Calculations on Ti2W2GeSi (P4mm, No. 99) with HISS yield a cell volume V (6 atoms) of 93.38 Å³. With SevenNet-l3i5 (machine-learned potential), we obtain for BaGe7As3P9 (P1, No. 1) a cell volume V of 461.7 Å³, a number of atoms in the cell of 20 and a volume per atom of 23.09 Å³. Calculations on CaOCl (C2/m) with HSE06+D3 yield a cell volume V of 238.5 Å³, a number of atoms in the cell of 12 and a volume per atom of 19.87 Å³. With r²SCAN+rVV10, we obtain for PrBiOSe2 (P4/nmm, No. 129) a cell volume V of 246.2 Å³ and a number of formula units Z of 2.